Computed values

Calculations on tetragonal RuTaTiW (P4mm) with optB88-vdW yield a density of states within about 0.2 eV of the Fermi level of 0.652 states/eV per atom and a mean Fermi velocity of 4.354 10⁵ m/s. Calculations on tetragonal MgNbZn$_{2}$ (P4/mmm) (cell parameters taken from NbZn$_{2}$Al) with DFT-PBEsol yield a density of states within about 0.2 eV of the Fermi level of 0.422 states/eV per atom, a mean Fermi velocity of 4.481 10⁵ m/s, a Drude plasma energy (mean over directions) of 4.372 eV, a Drude plasma energy (in the basal plane) of 4.494 eV, a Drude plasma energy (along c) of 4.117 eV and a resistivity times mean free path, ρλ (mean over directions) of 14.64 10⁻¹⁶ Ω m². With rMGGAC, we obtain for MgY2Ni4Si3 (P-4m2) (remark: doubtful: the run may have ended in a false, metastable or unconverged electronic or spin state) a density of states within about 0.2 eV of the Fermi level of 0.585 states/eV per atom. Calculations on orthorhombic PdYZn (Cmcm) with BEEF-vdW yield a density of states within about 0.2 eV of the Fermi level of 0.598 states/eV per atom. Calculations on cubic Cu$_{5}$U (F-43m) with LDA+SOC yield a density of states within about 0.2 eV of the Fermi level of 1.677 states/eV per atom. With SCAN+rVV10, we obtain for tetragonal CoNiTiZn (I-4m2) a density of states within about 0.2 eV of the Fermi level of 0.425 states/eV per atom and a mean Fermi velocity of 4.185 10⁵ m/s. With hybrid DFT (HSE06), we obtain for trigonal Nb$_{2}$S$_{4}$Te$_{2}$Zr (P-3m1) a density of states within about 0.2 eV of the Fermi level of 0.474 states/eV per atom. With SOGGA11, we obtain for rhombohedral InSZr$_{2}$ (R3m) a density of states within about 0.2 eV of the Fermi level of 0.558 states/eV per atom and a mean Fermi velocity of 3.799 10⁵ m/s. Calculations on orthorhombic PbRuSn (Ima2) with PBEsol+SOC yield a density of states within about 0.2 eV of the Fermi level of 0.783 states/eV per atom. Calculations on orthorhombic Cd$_{3}$Ga$_{5}$Mg (Fmm2) with r2SCAN+D3(BJ) yield a density of states within about 0.2 eV of the Fermi level of 0.346 states/eV per atom. Calculations on rhombohedral N$_{3}$Nb$_{2}$V (R32) (+2.4% [1-100] uniaxial strain, lateral dimensions fixed) with DFT (r2SCAN) yield a density of states within about 0.2 eV of the Fermi level of 0.101 states/eV per atom, an energy relative to the unstrained cell of 9.615 meV/atom and a uniaxial stress, positive in tension of 12.93 GPa. With PBEsol+SOC, we obtain for trigonal H$_{2}$In$_{2}$Sr (P-3m1) a density of states within about 0.2 eV of the Fermi level of 0.056 states/eV per atom. With DFT (LDA), we obtain for rock-salt TiC (Fm-3m) a density of states within about 0.2 eV of the Fermi level of 0.145 states/eV per atom. With hybrid DFT (HSE06), we obtain for orthorhombic InRu$_{3}$Sc$_{2}$ (Cmmm) a density of states within about 0.2 eV of the Fermi level of 0.560 states/eV per atom, a shear modulus (Hill average) of 78.05 GPa, a Young's modulus (Hill average) of 202.2 GPa, a Poisson's ratio (Hill average) of 0.295, a longitudinal speed of sound in a polycrystal of 5.564 km/s and a transverse speed of sound in a polycrystal of 2.999 km/s. Calculations on monoclinic MoSeTe (C2/m) with r2SCAN+rVV10 yield a density of states within about 0.2 eV of the Fermi level of 0.363 states/eV per atom, a shear modulus (Hill average) of 20.54 GPa, a Young's modulus (Hill average) of 52.43 GPa, a Poisson's ratio (Hill average) of 0.276, a longitudinal speed of sound in a polycrystal of 3.053 km/s and a transverse speed of sound in a polycrystal of 1.698 km/s. With WC, we obtain for monoclinic TaTi$_{2}$W$_{6}$ (C2/m) a density of states within about 0.2 eV of the Fermi level of 0.826 states/eV per atom. With DFT-PBEsol, we obtain for ScPt2Cu (P4/mmm) (on the lattice of ScPt2Hg) a density of states within about 0.2 eV of the Fermi level of 0.205 states/eV per atom and a mean Fermi velocity of 5.306 10⁵ m/s. Calculations on a (100) thin film of BaCa$_{4}$Sr$_{8}$ (approximately 7 Å thick, indexed in the ordered unit cell, with Li on the outermost Ca sites) with hybrid DFT (HSE06) (remark: doubtful) yield a density of states within about 0.2 eV of the Fermi level of 0.847 states/eV per atom. With PBEsol+SOC, we obtain for Fe2Ni (Cmmm) a density of states within about 0.2 eV of the Fermi level of 1.077 states/eV per atom, a largest spin moment on one atom of 2.392 μB and a largest orbital moment on one atom, in size of 0.052 μB. With HSE12s, we obtain for the (001) surface of La3FeC3 (Cmcm) (5.4 Å film) a density of states within about 0.2 eV of the Fermi level of 0.309 states/eV per atom, a spin polarisation near the Fermi level of 39.16 % and a largest spin moment on one atom of 2.324 μB. Calculations on trigonal AlGa$_{3}$N$_{2}$P$_{2}$ (P3m1) (cell parameters taken from Ga$_{3}$AlN$_{2}$As$_{2}$) with hybrid DFT (HSE06) yield a density of states within about 0.2 eV of the Fermi level of 0.037 states/eV per atom. With DFT (LDA), we obtain for tetragonal As$_{2}$CuO$_{2}$Y$_{2}$Zn (P-4m2) (+2.4% isotropic strain within the (110) plane) a density of states within about 0.2 eV of the Fermi level of 0.181 states/eV per atom, an energy relative to the unstrained cell of 9.152 meV/atom and a mean in-plane stress, positive in tension of 3.711 GPa. Calculations on tetragonal Ga$_{2}$InLaPt (P4/nmm) with hybrid DFT (HSE06) yield a density of states within about 0.2 eV of the Fermi level of 0.361 states/eV per atom. With MVS, we obtain for CrB-type molybdenum monoboride (ε_[010] = -0.8%, uniaxial) (remark: doubtful: the k-mesh, or the interpolation on it, may be too coarse) a density of states within about 0.2 eV of the Fermi level of 0.439 states/eV per atom and a mean Fermi velocity of 5.852 10⁵ m/s. With DFT (LDA), we obtain for tetragonal AsTeU (P4/nmm) a density of states within about 0.2 eV of the Fermi level of 2.716 states/eV per atom, a spin polarisation near the Fermi level of 86.57 % and a largest spin moment on one atom of 1.909 μB. When AsTeU (UGeTe type, I4/mmm) is measured, the ordered moment is 1.6 μB (for U). Calculations on a (101) thin film of Al$_{4}$Cr (t$_{film}$ ≈ 12 Å, surface ∥ parent {215}_tet, In replacing the outermost Al) with DFT (r2SCAN) yield a density of states within about 0.2 eV of the Fermi level of 0.473 states/eV per atom, a spin polarisation near the Fermi level of -21.74 % and a largest spin moment on one atom of 3.489 μB. Calculations on trigonal CGe$_{6}$Sn (P3m1) (+2.25% [0001] uniaxial strain, lateral dimensions fixed) with DFT (r2SCAN) yield a density of states within about 0.2 eV of the Fermi level of 0.170 states/eV per atom, an energy relative to the unstrained cell of 6.106 meV/atom and a uniaxial stress, positive in tension of 3.895 GPa. With r2SCAN+SOC, we obtain for the (010) facet of orthorhombic LaMg$_{2}$Pd (Cmcm) (10.4 Å thick film) a density of states within about 0.2 eV of the Fermi level of 0.739 states/eV per atom. With hybrid DFT (HSE06), we obtain for hexagonal AsPt$_{2}$Te (P-6m2) a density of states within about 0.2 eV of the Fermi level of 0.504 states/eV per atom and a mean Fermi velocity of 6.457 10⁵ m/s. With HISS, we obtain for tetragonal Ga$_{2}$LaSc (P4/mmm) a density of states within about 0.2 eV of the Fermi level of 0.437 states/eV per atom, a mean Fermi velocity of 5.300 10⁵ m/s, a shear modulus (Hill average) of 41.74 GPa, a Young's modulus (Hill average) of 104.3 GPa, an elastic constant C11 of 93.69 GPa and an elastic constant C12 of 60.38 GPa. With r2SCAN+SOC, we obtain for the (111) surface of USn3 (Pm-3m) (7.9 Å film) (remark: not the ground state; doubtful) a density of states within about 0.2 eV of the Fermi level of 0.542 states/eV per atom. With HISS, we obtain for tetragonal Ge$_{2}$HgNiY (I-4m2) (+0.75% isotropic strain within the (001) plane) a density of states within about 0.2 eV of the Fermi level of 0.177 states/eV per atom, an energy relative to the unstrained cell of 1.178 meV/atom and a mean in-plane stress, positive in tension of 1.255 GPa.